Within r2SCAN+rVV10, harmonic, ordered PbTe0.5Se0.5 in R-3m, rhombohedral is found to have a r²SCAN maximum phonon frequency ω_max of 144 cm⁻¹, a S_vib(298 K, r2SCAN) of 105.6 J/(mol K), a wavenumber of the largest imaginary mode at the r²SCAN level (written as negative, 0 if absent) of 0 cm⁻¹, a one-dimensional root-mean-square displacement of tellurium at 0 K from r2SCAN of 0.041 Å, a mean vibration frequency of tellurium atoms with the r²SCAN meta-GGA of 88 cm⁻¹ and a tellurium mean force constant ⟨F⟩ calculated with r2SCAN of 62 N/m. Within r2SCAN+rVV10, harmonic, Y4N3 in R-3m, rhombohedral is found to have a r²SCAN maximum phonon frequency ω_max of 512 cm⁻¹, a S_vib(298 K, r2SCAN) of 160.3 J/(mol K) and an ω of the most imaginary phonon mode (vdW-corrected r2SCAN, negative, 0 if absent) of 0 cm⁻¹. Within r2SCAN+rVV10, harmonic, chalcopyrite GaCuTe2 is found to have a r²SCAN maximum phonon frequency ω_max of 220 cm⁻¹, a S_vib(298 K, r2SCAN) of 158.8 J/(mol K), a wavenumber of the largest imaginary mode at the r²SCAN level (written as negative, 0 if absent) of 0 cm⁻¹, a one-dimensional root-mean-square displacement of tellurium at 0 K from r2SCAN of 0.0385 Å, a mean vibration frequency of tellurium atoms with the r²SCAN meta-GGA of 121 cm⁻¹ and a tellurium mean force constant ⟨F⟩ calculated with r2SCAN of 136 N/m. Ag2GeTe3 in Imm2, orthorhombic was studied in r2SCAN+rVV10, harmonic, where its r²SCAN maximum phonon frequency ω_max equals 238 cm⁻¹, its S_vib(298 K, r2SCAN) equals 282.6 J/(mol K), its wavenumber of the largest imaginary mode at the r²SCAN level (written as negative, 0 if absent) equals 0 cm⁻¹, its one-dimensional root-mean-square displacement of silver at 0 K from r2SCAN equals 0.0545 Å, its mean vibration frequency of silver atoms with the r²SCAN meta-GGA equals 83 cm⁻¹ and its silver mean force constant ⟨F⟩ calculated with r2SCAN equals 58 N/m.